diffusion Monte Carlo on cohesion (with LDA's fixed nodes) predicts that Ba2SeO5 (Pnma) has a diffusion Monte Carlo cohesive energy of 4.55 eV/atom.

diffusion Monte Carlo on cohesion (with LDA's fixed nodes) predicts that InGeSbO₆ (P312) has a diffusion Monte Carlo cohesive energy of 4.74 eV/atom.